Simulation summary

| Formula | Symmetry | Theory | Volume [Å³ per atom] |
|---|---|---|---|
| rhombohedral CaSbTe3 | R-3, no. 148 | r²SCAN+D3(BJ) | 36.4 |